DFT results

Calculations on In vacancy in InGeS3 (P-31m) (in the growth that favours it most) with r2SCAN+rVV10 with HSE06 band edges (remark: further charges may be stable) yield a formation energy with Fermi level at valence band top (charge +1) of 3.28 eV, a formation energy with Fermi level at valence band top (charge 0) of 3.66 eV, a formation energy with Fermi level at valence band top (charge -1) of 4.69 eV, a formation energy with Fermi level at valence band top (charge -2) of 5.58 eV and a formation energy with Fermi level at valence band top (charge -3) of 7.08 eV.
Calculations on Sb2Br9 (P-3m1) with r2SCAN+rVV10 yield a states at the Fermi level of 0.27 per eV per atom.